Computed values

PBE gives Sr2MnPtO6 in I4/m a unit-cell volume (Z = 2) of 241.4 Å³.